compound, space group, case, theory, calculated band-gap energy [eV]
elpasolite Cs2KGdCl6, -, -, DFT-HSE06, 6.5
BaPd2GeAs(100) slab, No. 139, 4.4 Å thin film, DFT-HSE06, 0.0
W2B3, Cmcm, -, DFT-HSE06, 0.0
Ti2CCl2, No. 166, -, DFT-HSE06, 0.0
Zn2GaAl, No. 51, -, DFT-r2SCAN, 0.0
AuBGeS4, No. 82, in the AgBGeS4 lattice, DFT-HSE06, 2.1
LaCoGe, No. 129, "-2.25% (001) biaxial strain, out-of-plane dimension fixed", DFT-HSE06, 0.0
TiCrMnAl, No. 216, -, DFT-HSE06, 0.0
Pt2CuZn4, No. 14, -, DFT-r2SCAN, 0.0
gold monosulfide (AuS), No. 12, -, DFT-HSE06, 1.0
W4Mo, No. 87, -, DFT-r2SCAN, 0.0
Cs2CdSnSe4, No. 15, -, DFT-HSE06, 1.9
K3OI, Pm-3m, -, sX-LDA, 2.0
Mg2Hg4Se3S3, No. 1, -, HISS+SOC, 1.7
Bi4PdO7, C2/m, -, DFT-r2SCAN, 0.2
Hf3TiRh4P4, No. 215, -, DD-r2SCANH, 1.7